Within HSE06 hybrid DFT, the Lu–Al complex (Lu_Hf–Al_Hf) in monoclinic hafnium oxide (remark: shallow levels aren't counted) is found to have a q_min (most negative stable charge) of -2 e.